Calculated properties

| Crystal | Space group | System | Functional | Remark | Result | expt. |
|---|---|---|---|---|---|---|
| orthorhombic lanthanum gallium oxide La3GaO6 | Cmc21, orthorhombic | at 300 kelvin | r2SCAN meta-GGA | - | cubic forces at classical thermal displacements percent of harmonic 17; four phonon percent of heat carrying phonons scattering 6; tunnelling percent of conductivity 11 | - |
| tetragonal Nb2VPd intermetallic | P4/mmm, tetragonal | - | r2SCAN meta-GGA | - | mean Bader basin volume (Nb) 16.3 Å³; mean Bader basin volume (V) 12.3 Å³; mean Bader basin volume (Pd) 19.4 Å³ | - |
| rhombohedral Ba2Pd6BSb | R-3m, rhombohedral | - | r2SCAN meta-GGA | - | resistivity times mean free path along worst axis 31.3 ×10⁻¹⁶ Ω m² | - |
| monoclinic ordered Hf0.5Ti0.5SSe | P2/m, monoclinic | - | rev-vdW-DF2 | - | density of states within about 0.2 eV of the Fermi level 0.134 states/eV per atom; shear modulus (Hill average) 26.27 GPa; Young's modulus (Hill average) 63.75 GPa; Poisson's ratio (Hill average) 0.213 | - |
| tetragonal calcium iron oxide Ca2FeO4 | I41/acd, tetragonal | - | r2SCAN+U | - | electrons per atom (filled shells, Fe 3d) 5.6; band centre from the Fermi level (filled shells, Fe 3d) -6.40 eV; electrons per atom (filled shells, O 2p) 5.2; band centre from the Fermi level (filled shells, O 2p) -3.00 eV | - |
| hexagonal NaPO3NH3 (monosodium phosphoramidate) | P63, hexagonal | n-type conduction | r2SCAN + SOC | - | highest power factor over relaxation time (300 K) 3.0 ×10¹⁰ W/(m K² s); highest power factor over relaxation time (600 K) 8.3 ×10¹⁰ W/(m K² s); highest power factor over relaxation time (900 K) 15 ×10¹⁰ W/(m K² s) | - |
| tetragonal Ca12Al14O33 (C12A7) | I-4, tetragonal | n-type conduction | r2SCAN + SOC | - | highest power factor over relaxation time (300 K) 3.0 ×10¹⁰ W/(m K² s); highest power factor over relaxation time (600 K) 8.2 ×10¹⁰ W/(m K² s); highest power factor over relaxation time (900 K) 14 ×10¹⁰ W/(m K² s) | - |
| monoclinic calcium gold zinc nitride Ca2AuZnN | P21/m, monoclinic | - | r2SCAN meta-GGA | - | bulk modulus 62 GPa | - |
| rutile tantalum dioxide | P42/mnm, tetragonal | - | r2SCAN meta-GGA | - | density 10.06 g/cm³; energy above competing phases 84 meV/atom; cohesive energy 7.35 eV/atom; states at Fermi level 0.37 per eV per atom | density 10 g/cm³ (tetragonal, 298 K) |
| orthorhombic Ga2RuOS2 | Pbcm, orthorhombic | - | r2SCAN+rVV10 | - | density 5.82 g/cm³; energy above competing phases 99 meV/atom; cohesive energy 4.62 eV/atom | - |
| monoclinic CoCuAl5 intermetallic | Cm, monoclinic | - | DFT (PBEsol) | - | bulk modulus 105 GPa | - |
| monoclinic Tl4SiS4 | Cc, monoclinic | substitutional Cl on the S site, 4a site at x = 0.35, y = 0.35, z = 0.63, growth conditions giving the lowest defect formation energy | r2SCAN+rVV10 with HSE06 band edges | further charges may be stable | formation energy with Fermi level in mid gap 0.42 eV | - |
| trigonal titanium tin niobium oxide TiSnNbO6 | P-31c, trigonal | - | r2SCAN+U | without LO-TO splitting | highest zone-center phonon 635 cm-1 | - |
| Ti2NbGa4 | I4/mmm | - | r2SCAN meta-GGA | - | formation energy -0.43 eV/atom | - |
| orthorhombic BaTeF6 | Fdd2, orthorhombic | - | r2SCAN meta-GGA | - | strongest infrared line 467 cm-1; strongest infrared line's intensity 319 km/mol; total infrared intensity 2138 km/mol; highest polar longitudinal frequency 620 cm-1 | - |
| wurtz-stannite Ag2CdGeS4 | - | hole transport | HSE06 + SOC | - | highest power factor over relaxation time (300 K) 7.9 ×10¹⁰ W/(m K² s); highest power factor over relaxation time (600 K) 24 ×10¹⁰ W/(m K² s); highest power factor over relaxation time (900 K) 37 ×10¹⁰ W/(m K² s) | - |
| monoclinic FrLiSO3·2H2O | Cm, monoclinic | - | r2SCAN meta-GGA | - | hole mass (along c) 1.9 m_e; hole mass (normal to the bc plane) 30 m_e | - |
| LiAcPt2Sn2 | P-3m1 | - | r2SCAN meta-GGA | - | electrons per atom (filled shells, Sn 5s) 1.4; band centre from the Fermi level (filled shells, Sn 5s) -7.83 eV; electrons per atom (filled shells, Sn 5p) 2.8; band centre from the Fermi level (filled shells, Sn 5p) -3.17 eV | - |
| YRhAl5 | P4/mmm | - | r2SCAN meta-GGA | - | density of states within about 0.2 eV of the Fermi level 0.251 states/eV per atom | - |
| orthorhombic Y2TeS2 | Immm, orthorhombic | - | r2SCAN+rVV10 | - | bulk modulus 52 GPa | - |
| Sr2Ge2Si | C2/m | - | r2SCAN meta-GGA | - | mean Bader charge (Sr) 1.33 e; mean Bader charge (Ge) -0.99 e; mean Bader charge (Si) -0.69 e | - |
| SrAg2SnSi | I4mm | - | r2SCAN meta-GGA | - | shear modulus 33.0 GPa; Young's modulus 84.9 GPa; Poisson ratio 0.29; density 6.56 g/cm³; hydrostatic bulk modulus 66.3 GPa; universal anisotropy index 0.28 | - |
| monoclinic BaAsF(010) slab | C2/m, monoclinic | 4.5 Å thick film | vdW-DF3-opt1 | - | calculated band gap 0.00 eV | - |
| GaSnCl3 | R-3 | - | r2SCAN+rVV10 | - | nearest neighbours (Sn–Cl) 2.61 Å; nearest neighbours (Ga–Cl) 2.88 Å | - |